First-principles data

AlHfIr (Pnma), 193Ir Mössbauer effect by r²SCAN -> isomer shift (IS) at the Ir site relative to Ir metal 1.83 mm/s